crystal  space group  system  theory  result
Co2Zn2Ga  P4/mbm  (100)-oriented surface, 8.8-Å-thick slab  PBEsol+DMFT  electronic heat capacity coefficient γ 23.360 mJ/(mol K²)
Sc3MnGa3Si2  P-62m  -  DFT-r2SCAN  energy above hull 56 meV/atom; cohesive energy 4.30 eV/atom; states at Fermi level 0.47 per eV per atom; unenhanced Sommerfeld coefficient 9.90 mJ/(mol K²); density 4.99 g/cm³
CoNi2Al2  R-3m  -  PBEsol+DMFT  electronic heat capacity coefficient γ 14.690 mJ/(mol K²)
ScCoB2  Amm2  -  PBEsol+DMFT  electronic heat capacity coefficient γ 6.892 mJ/(mol K²)
W2NiIr  Pmm2  -  DFT-r2SCAN  energy above hull 80 meV/atom; cohesive energy 7.03 eV/atom; states at Fermi level 0.61 per eV per atom; unenhanced Sommerfeld coefficient 5.80 mJ/(mol K²); density 18.23 g/cm³; formation energy with spin-orbit coupling -0.095 eV/atom
Rh5Zn  Cmmm  -  DFT-r2SCAN  energy above hull 59 meV/atom; cohesive energy 4.86 eV/atom; states at Fermi level 1.23 per eV per atom; unenhanced Sommerfeld coefficient 17.40 mJ/(mol K²); density 11.71 g/cm³
PtTeCl  P42/mmc  -  r2SCAN+rVV10  energy above hull 0.0 meV/atom; cohesive energy 3.89 eV/atom; states at Fermi level 0.25 per eV per atom; unenhanced Sommerfeld coefficient 1.77 mJ/(mol K²); density 7.72 g/cm³; formation energy with spin-orbit coupling -0.545 eV/atom
AgIn2SbTe2  I-4m2  -  r2SCAN, harmonic  ratio of the lowest phonon gap's upper edge to its lower (1 if there is no gap) by r2SCAN 1.06; zero-point energy by r2SCAN 19.4 meV per atom; vibrational entropy at 298 K by r2SCAN 283.8 J/(mol K)
TiAlO3  R-3  under biaxial strain of +1% in the (0001) plane  PBEsol+DMFT  electronic heat capacity coefficient γ 25.425 mJ/(mol K²)
La4Ru2Zn3  C2/m  -  DFT-r2SCAN  energy above hull 80 meV/atom; cohesive energy 3.95 eV/atom; states at Fermi level 0.71 per eV per atom; unenhanced Sommerfeld coefficient 15.03 mJ/(mol K²); density 7.10 g/cm³
BaAu2S2  I41/amd  -  r2SCAN+rVV10  vibrational entropy (50 K) 54.0 J/(mol K); vibrational entropy (100 K) 104.5 J/(mol K); vibrational entropy (200 K) 172.0 J/(mol K); vibrational entropy (298 K) 217.5 J/(mol K); vibrational entropy (600 K) 301.5 J/(mol K); vibrational entropy (1000 K) 364.5 J/(mol K)
HfZrO  P21/c  -  DFT-r2SCAN  energy above hull 23 meV/atom; cohesive energy 6.90 eV/atom; states at Fermi level 0.28 per eV per atom; unenhanced Sommerfeld coefficient 1.95 mJ/(mol K²); density 10.16 g/cm³; formation energy with spin-orbit coupling -1.934 eV/atom